With r2SCAN, we obtain for YNi₄B in P6/mmm a D_calc of 7.62 g cm⁻³, a formation energy ΔEcp relative to the most competing phases of -22 meV per atom, a cohesive energy of the solid of 5.28 eV/atom and a density of states at the Fermi energy of 0.38 per eV per atom.